According to r²SCAN, InAu2Ag3 (C2/c, No. 15) has a N(E_F) of 0.30 per eV per atom.
According to r²SCAN, Nb2CoIrNi8 (Pmn21) (2 + 2 superlattice) has a magnetic moment of 0.33 Bohr magnetons per atom.